Within rev-vdW-DF2, Sn₃MoSe₄Te₄ [P3m1, #156] is found to have a unit-cell volume of 322.3 Å³ and a number of atoms in the cell of 12.
Fe₆CoNi₃ [P4mm, #99] was studied in SevenNet-l3i5 (machine-learned potential), where its unit-cell volume (10 atoms) equals 114.1 Å³.
Within PET-OMat-S (machine-learned potential), HfFeCoSi [P4222] is found to have a unit-cell volume (16 atoms) of 210.0 Å³.
Within r2SCAN+U, BaLaCoO₄ [P2₁, #4] is found to have a unit-cell volume (14 atoms) of 205.0 Å³ and a volume per atom of 14.64 Å³.
Within DFT-r2SCAN, Mg2Cd2STe3 [Cm] is found to have a unit-cell volume of 504.9 Å³, a number of atoms in the cell of 16 and a volume per atom of 31.55 Å³.
GaIn₂Sb₃ [P3m1, #156] was studied in PET-OMAD-S (machine-learned potential), where its unit-cell volume (6 atoms) equals 195.4 Å³ and its volume per atom equals 32.56 Å³.
Within HSEsol, CsBa₃GeCl₃ [Pmmm, #47] is found to have a unit-cell volume of 293.8 Å³ and a number of atoms in the cell of 8.
LaIrSi₂ [R3̄m, #166] was studied in DFT-r2SCAN, where its unit-cell volume (hexagonal axes) equals 232.6 Å³ and its number of atoms in the cell equals 12.
Bi₄V₂O₁₁ [C2, #5] was studied in DFT-r2SCAN, where its unit-cell volume equals 939.1 Å³ and its number of formula units Z equals 4.
Pb₂CdS₃ [P2₁/m, #11] was studied in r2SCAN+rVV10, where its unit-cell volume (Z = 2) equals 288.6 Å³.
Within r2SCAN+rVV10, BaZr(PO₄)₂ [P3̄m1, #164] is found to have a unit-cell volume of 178.9 Å³ and a number of formula units Z of 1.
SrCuAgGeS₃Se [P1, #1] was studied in HISS (remark: doubtful: this method may have relaxed the cell to another structure than the given one), where its unit-cell volume (Z = 1) equals 178.5 Å³.
Within DFT-PBE, Rb₃GaP₂ [C2/c, #15] is found to have a unit-cell volume of 1011 Å³ and a number of formula units Z of 4.
Within DFT-r2SCAN, Zn₅GaAl₆ [P2/m, #10] is found to have a unit-cell volume of 185.9 Å³, a number of atoms in the cell of 12 and a volume per atom of 15.49 Å³.
Within MACE-MPA-0 (machine-learned potential), CuAl₂B₆ [C2/m, #12] is found to have a unit-cell volume (Z = 2) of 149.7 Å³.
Within DFT-r2SCAN, RbCr4O8 [I4/m] is found to have a unit-cell volume (26 atoms) of 283.7 Å³.